Calculations on orthorhombic Cu1 In1 Se4 Sn1 in Imma with hybrid HSE06, quasi-harmonic to first order, at constant pressure, with the electrons' part, if any yield a heat capacity at constant pressure at 300 K by HSE06 of 170.8 J/(mol K).